Computed values

PET-OMat-S (machine-learned potential) gives CoFeB (#46) a unit-cell volume (Z = 4) of 106.5 Å³.